With r²SCAN+rVV10, we obtain for orthorhombic Cu₂SnTe₃(010)/cubic NaCl(100) a shortest distance across of 3.35 Å and an interface dipole of 0.0759 eV.